DFT results

Within r²SCAN+rVV10, a film of FeP2 (010) on hexagonal CdSe (10-10) is found to have an interfacial work of separation of 0.52 J m⁻², a shortest distance across the interface of 2.30 Å and an interface dipole potential of 0.46 eV.
a film of HfS2 (0001) on FeSe2 (010) was studied in r²SCAN+rVV10, where its interfacial work of separation equals 0.269 J m⁻², its shortest distance across the interface equals 3.25 Å and its interface dipole potential equals 0.235 eV.
Within r²SCAN+rVV10, a film of Fe (100) on MoSi2 (001) is found to have an interfacial work of separation of 4.17 J m⁻², a shortest distance across the interface of 2.22 Å and a work function difference (Fe minus MoSi2) of -0.77 eV.
CoAl(110) on TiN(110) (rock salt structure) was studied in r²SCAN+rVV10, where its interfacial work of separation equals 2.97 J m⁻², its metal–substrate work of adhesion Wa (not exceeding 2σ_metal) equals 2.97 J m⁻², its equilibrium wetting angle θeq equals 83.5 degrees and its equilibrium interface separation deq equals 1.94 Å.
a film of TiRe (110) on Rh (110) was studied in r²SCAN+rVV10, where its interfacial work of separation equals 5.34 J m⁻², its shortest distance across the interface equals 2.42 Å and its work function difference (TiRe minus Rh) equals 0.23 eV.
Within r²SCAN+rVV10, a film of ScB12 (100) on ZnGeN2 (010) (remark: this method failed a lab check: work of separation) is found to have an interfacial work of separation of 3.33 J m⁻².
Within r²SCAN+rVV10, a film of PrOI (001) on MoSe2 (0001), lattice match 2 is found to have an interfacial work of separation of 0.243 J m⁻², a shortest distance across the interface of 3.87 Å and an interface dipole potential of -0.131 eV.
a film of SrN2O6 (110) on GaP (110), lattice match 2 was studied in r²SCAN+rVV10, where its interfacial work of separation equals 0.378 J m⁻², its shortest distance across the interface equals 2.10 Å and its interface dipole potential equals -0.839 eV.
a film of PdS (110) on Mg2Sn (110) was studied in r²SCAN+rVV10, where its interfacial work of separation equals 2.11 J m⁻², its shortest distance across the interface equals 2.37 Å and its interface dipole potential equals 1.84 eV.
a film of La2O2S (0001) on Pd3P2S8 (0001) was studied in r²SCAN+rVV10, where its interfacial work of separation equals 0.13 J m⁻², its shortest distance across the interface equals 3.19 Å and its interface dipole potential equals 0.13 eV.
a film of TlBiS2 (01-12) on ThOSe (001) was studied in r²SCAN+rVV10, where its interfacial work of separation equals 0.75 J m⁻², its shortest distance across the interface equals 2.91 Å and its interface dipole potential equals -0.31 eV.
Pnma LaYO3(100) on Fd-3m ZnGa2O4(110) was studied in r²SCAN+rVV10, where its interfacial work of separation equals 2.45 J m⁻², its shortest distance across the interface equals 1.86 Å and its interface dipole potential equals -2.07 eV.
a film of LiCl (100) on BaWO4 (001) was studied in r²SCAN+rVV10, where its interfacial work of separation equals 0.418 J m⁻², its shortest distance across the interface equals 2.04 Å and its interface dipole potential equals 1.05 eV.
Li(110) on BaO-ended BaZrO3(001) (cubic perovskite structure) was studied in r²SCAN+rVV10 (remark: this method failed a lab check: a work of adhesion's change between two substrates), where its interfacial work of separation equals 0.770 J m⁻², its metal–substrate work of adhesion Wa (not exceeding 2σ_metal) equals 0.775 J m⁻² and its equilibrium wetting angle θeq equals 65.6 degrees.
a film of Ba2MgWO6 (100) on Ge (100) was studied in r²SCAN+rVV10, where its interfacial work of separation equals 1.33 J m⁻², its shortest distance across the interface equals 1.85 Å and its interface dipole potential equals -3.08 eV.
a film of Ta2C (0001) on TaB2 (0001) was studied in r²SCAN+rVV10, where its interfacial work of separation equals 6.78 J m⁻², its shortest distance across the interface equals 3.00 Å and its work function difference (Ta2C minus TaB2) equals 0.15 eV.
a film of BAs (110) on Ga2AsP (100) [zincblende (110)] was studied in r²SCAN+rVV10, where its interfacial work of separation equals 1.22 J m⁻², its shortest distance across the interface equals 2.03 Å and its interface dipole potential equals 0.21 eV.
a film of KHoS2 (0001) on AgAlSe2 (101) was studied in r²SCAN+rVV10, where its interfacial work of separation equals 0.207 J m⁻², its shortest distance across the interface equals 3.20 Å and its interface dipole potential equals -2.09 eV.
a film of SrTl (111) on CuAu3 (111) was studied in r²SCAN+rVV10, where its interfacial work of separation equals 1.98 J m⁻², its shortest distance across the interface equals 2.63 Å and its work function difference (SrTl minus CuAu3) equals -1.59 eV.
Within r²SCAN+rVV10, a film of LiTaO3 (11-20) on TiO2 (100) (P4_2/mnm) is found to have an interfacial work of separation of 2.61 J m⁻², a shortest distance across the interface of 1.84 Å and an interface dipole potential of -0.313 eV.
a film of NaH (100) on SnO2 (100) was studied in r²SCAN+rVV10, where its interfacial work of separation equals 0.369 J m⁻², its shortest distance across the interface equals 2.41 Å and its interface dipole potential equals -1.43 eV.
Within r²SCAN+rVV10, a film of SrF2 (110) on AlInN2 (100) [wurtzite (11-20)] is found to have an interfacial work of separation of 1.05 J m⁻², a shortest distance across the interface of 1.78 Å and an interface dipole potential of -2.60 eV.
Within r²SCAN+rVV10, a film of SiTe2 (0001) on AgInO2 (01-12) (remark: this method failed a lab check: work of separation) is found to have an interfacial work of separation of 0.509 J m⁻².
a film of Co2B (101) on TiSi2 (111) (Fddd) was studied in r²SCAN+rVV10, where its interfacial work of separation equals 4.33 J m⁻², its shortest distance across the interface equals 2.07 Å and its work function difference (Co2B minus TiSi2) equals 0.0868 eV.
Within r²SCAN+rVV10, a film of In (101) on CoB (110), lattice match 4 is found to have an interfacial work of separation of 2.53 J m⁻², a shortest distance across the interface of 2.44 Å and a work function difference (In minus CoB) of -1.37 eV.
Within r²SCAN+rVV10, Fd-3m Si(100) on Fm-3m PbS(100) is found to have an interfacial work of separation of 1.13 J m⁻², a shortest distance across the interface of 2.06 Å and an interface dipole potential of 0.54 eV.
a film of K2O (111) on SnS (100) was studied in r²SCAN+rVV10, where its interfacial work of separation equals 0.35 J m⁻², its shortest distance across the interface equals 3.37 Å and its interface dipole potential equals -1.37 eV.
a film of tetragonal ZrO2 (001) on Ba2OTe (001) was studied in r²SCAN+rVV10, where its interfacial work of separation equals 0.63 J m⁻², its shortest distance across the interface equals 2.85 Å and its interface dipole potential equals 1.31 eV.
a film of NbAu2 (10-11) on In2O3 (110) was studied in r²SCAN+rVV10 (remark: this method failed a lab check: work of separation), where its interfacial work of separation equals 2.24 J m⁻².
a film of WSi2 (110) on LaRh2 (100) was studied in r²SCAN+rVV10, where its interfacial work of separation equals 3.65 J m⁻², its shortest distance across the interface equals 2.23 Å and its work function difference (WSi2 minus LaRh2) equals 0.34 eV.
Within r²SCAN+rVV10, Pm-3m BaNbO3(100) on I-42m Cu2ZnSiTe4(001) (remark: this method failed a lab check: work of separation) is found to have an interfacial work of separation of 1.07 J m⁻².
Within r²SCAN+rVV10, a film of SiO2 (001) (P4_12_12) on YAlO3 (100) is found to have an interfacial work of separation of 1.84 J m⁻², a shortest distance across the interface of 1.61 Å and an interface dipole potential of 0.51 eV.